First-principles data

Compound & Symmetry & System & Functional & Result \\
\hline
Cd4TeSe3 & P-43m & F on Se's site, in the growth that favours it most & r2SCAN+rVV10 with HSE06 band edges & formation energy at the VBM for charge state +1 0.07 eV; formation energy at the VBM for charge state -1 2.62 eV \\
potassium tetrachloroaurate & No. 15 & - & SCAN+rVV10 & harmonic mean of the directional hole effective masses 2.362 m0 \\
Cu3OF5 & P-1 & - & DFT (r2SCAN) & mean Cu Bader volume 8.5 Å³; mean O Bader volume 12.6 Å³; mean F Bader volume 12.1 Å³ \\
K2Sr2AsP & No. 115 & - & PET-OMat-S (machine-learned potential) & formation energy per atom -0.70 eV per atom \\